Simulation summary

At the PBEsol level, cubic Si$_{7}$Ge (space group P$\bar{4}$3m) shows a directionally averaged linear coefficient of thermal expansion (CTE) at 300 K of 2.837 10⁻⁶/K, a Grüneisen parameter at 300 K of 0.465, a C$_{P}$(T = 300 K) of 163.12 J/(mol K) and a S at 298.15 K of 168.24 J/(mol K).
At the PBEsol level, tetragonal HfTi$_{3}$H$_{8}$ (space group I4/mmm) shows a directionally averaged linear coefficient of thermal expansion (CTE) at 300 K of 5.655 10⁻⁶/K, a Grüneisen parameter at 300 K of 1.192, a C$_{P}$(T = 300 K) of 113.58 J/(mol K) and a S at 298.15 K of 121.7 J/(mol K).